Simulation summary

| crystal | symmetry | system | method | remark | result | lab value |
|---|---|---|---|---|---|---|
| Tl2Hg3Se4 | C2/c | - | r2SCAN+rVV10 | - | mean Bader effective charge Q_B of Tl 0.53 e; mean Bader effective charge Q_B of Hg 0.36 e; mean Bader effective charge Q_B of Se -0.54 e | - |
| monoclinic silver vanadium oxide AgV3O8 | C2/m, monoclinic | - | HSE06 | - | computed minimum vertical gap between the valence and conduction bands 1.30 eV; computed band-gap energy (incl. SOC) 1.22 eV | - |
| PbFCl-type LaSeF | P4/nmm | - | LDA | - | electron band mass 0.46 mₑ | - |
| cubic zinc beryllium telluride Zn3BeTe4 | P-43m, cubic | H_i defect, growth conditions most conducive to defect formation | r2SCAN+rVV10 with HSE06 band edges | - | formation energy at the VBM for charge state +1 1.34 eV; formation energy at the VBM for charge state -1 3.00 eV | - |
| monoclinic BiS4Sb3Te2 | Pm, monoclinic | - | HSE06+D3(BJ) | - | electron band mass 0.19 mₑ | - |
| tetragonal As4BeGe2Zn | I-4, tetragonal | O_As defect | r2SCAN with HSE06 band edges | - | number of unpaired electrons (q = 0) 1; number of unpaired electrons (q = -1) 0.00 | - |
| monoclinic In-Ga-Sn compound In2Ga5Sn2 | C2/m, monoclinic | - | r2SCAN | - | mean atomic volume 22 A^3/atom | - |
| monoclinic potassium plutonium vanadium oxide K3PuV2O8 | C2/m, monoclinic | - | r2SCAN+U | - | mean Bader effective charge Q_B of K 0.86 e; mean Bader effective charge Q_B of Pu 2.22 e; mean Bader effective charge Q_B of V 2.24 e; mean Bader effective charge Q_B of O -1.16 e | - |
| triclinic Br3Cu2I3Te | P1, triclinic | - | PET-OMat-S+D3(BJ) (machine-learned potential) | - | bulk modulus 18 GPa | - |
| tetragonal Sr-Rh-Ir-Ga compound Sr2RhIr3Ga4 | P-4m2, tetragonal | - | r2SCAN | - | lightness in the CIE L*a*b* color space 81; a* (CIELAB colour) -1; CIELAB yellow-blue coordinate b* 2; C*_ab 2 | - |
| orthorhombic KBi(C2O4)2·5H2O | Fdd2, orthorhombic | - | r2SCAN+rVV10 | - | band gap pressure coefficient -126 meV/GPa; computed band gap volume deformation potential 4.87 eV; computed direct-gap volume deformation potential a_V 4.87 eV; bulk modulus B 38.8 GPa | - |
| PdAuIn | I4mm | - | LDA | doubtful: it includes the strain energy of another functional's geometry | formation energy from the elements -0.3 eV per atom | - |
| Fe2Co5AlB2 | P4/mbm | - | r2SCAN with spin–orbit coupling | - | spin magnetization 1.22 T | - |
| trigonal potassium lithium manganese bromide K3LiMn2Br9 | P-3m1, trigonal | - | r2SCAN+U+rVV10 | - | volume magnetization μ_0M 0.24 T; spin polarization ratio at the Fermi level 100 % | - |
| hexagonal AgAuCuMg3Y3 | P-6, hexagonal | - | r2SCAN | - | C11 93.3 GPa; C12 45.1 GPa; C13 60.0 GPa; C33 84.0 GPa; C44 39.2 GPa | - |
| YSc5Cu6 | Immm | - | r2SCAN | - | bulk modulus 91 GPa | - |
| orthorhombic Eu-Pd-Hg compound EuPdHg2 | Cmcm, orthorhombic | - | r2SCAN+rVV10 | - | formation energy from the elements -0.6 eV per atom | - |
| triclinic HfPd3Se6Te2 | P1, triclinic | - | PET-OMAD-S (machine-learned potential) | without LO-TO splitting | top zone-centre optical mode 236 cm-1 | - |
| rhombohedral Sr-Sc-Pt compound SrSc4Pt5 | R-3m, rhombohedral | - | r2SCAN+rVV10 | - | mean atomic volume 20 A^3/atom | - |
| TiRu/Ge(111) metal-semiconductor junction | - | - | r2SCAN | - | interfacial energy 1.13 J/m2 | - |
| rhombohedral bismuth scandium oxide BiScO3 | R3c, rhombohedral | - | r2SCAN | - | frequency of the strongest Raman-active phonon 158 cm-1; strongest Raman peak area as % of total spectral area 26; scattering efficiency per unit path length and solid angle of the strongest Raman peak 830 ×10⁻⁹ per cm per sr; summed Raman efficiency ΣS_i (all peaks) 3200 ×10⁻⁹ per cm per sr; average electronic dielectric constant 5.43 | - |
| orthorhombic niobium cobalt phosphide NbCoP (010) | Pnma, orthorhombic | t_film = 3.6 Å | HSE06 | - | N(E) within ~0.2 eV of E_F 0.343 states/eV per atom | - |
| orthorhombic O4S3Sc4 (100) | Amm2, orthorhombic | top layer a half-occupied layer of ScOS, then ScO | r2SCAN | - | O surface-atom displacement along the outward normal, referenced to the slab center -0.15 Å; Sc surface-atom displacement along the outward normal, referenced to the slab center -0.24 Å; S surface-atom displacement along the outward normal, referenced to the slab center -0.13 Å | - |
| tetragonal W-Fe-Ir compound WFeIr6 | P4/mmm, tetragonal | - | r2SCAN | - | bulk modulus 342 GPa | - |
| orthorhombic strontium manganese gallium telluride Sr2MnGaTe5 | Cmc2_1, orthorhombic | temp. 300 K | r2SCAN+rVV10 | - | v_median of heat carriers along the axis of smallest κ 0.86 km/s; median τ of heat-carrying phonons along the direction of lowest κ 13 ps | - |
| Co3PdSb8 | P2/m | - | r2SCAN | - | DOS(E_F) 0.26 per eV per atom | - |
| Cu6AuGe | P-6m2 | - | r2SCAN | - | computed band-gap energy (incl. SOC) 0.00 eV | - |
| Y2RuCuC | P4/mmm | - | r2SCAN | - | 2p-projected electron count per C site in the occupied bands 3.3; centre of gravity of the occupied C 2p states with respect to the Fermi energy -3.43 eV | - |
| orthorhombic Ti-Co compound Ti3Co | Immm, orthorhombic | sheared by +3% between the [100] and [001] axes | PBEsol | - | N(E) within ~0.2 eV of E_F 1.191 states/eV per atom; mean Fermi velocity ⟨v_F⟩ 2.414 10⁵ m/s; strain energy 2.683 meV per atom; shear stress component 1.990 GPa | - |
| monoclinic OS2Ti6 | C2/m, monoclinic | - | r2SCAN | - | O-site V_zz 2.24 ×10²¹ V/m²; EFG asymmetry parameter η at the O site 0.52; absolute value of the nuclear quadrupole coupling constant of oxygen 1.38 MHz; frequency of the uppermost O NQR line 0.396 MHz; S-site V_zz -2.35 ×10²¹ V/m²; EFG asymmetry parameter η at the S site 0.22 | - |
| rhombohedral barium zirconium tungsten nitride Ba2ZrW2N6 | R-3m, rhombohedral | - | r2SCAN | - | mean Bader effective charge Q_B of Ba 1.53 e; mean Bader effective charge Q_B of Zr 2.54 e; mean Bader effective charge Q_B of W 1.82 e; mean Bader effective charge Q_B of N -1.54 e | - |
| Ca3Cr2O12Si3 garnet | - | - | r2SCAN | - | bulk modulus 164 GPa | bulk modulus 162 GPa (uvarovite, garnet, single crystal, 298 K, adiabatic) |